DFT results

GdPt [Pnma] by DFT (r2SCAN) -> stiffness coefficient c$_{44}$ 44.7 GPa, stiffness coefficient c$_{55}$ 29.9 GPa, stiffness coefficient c$_{66}$ 41.7 GPa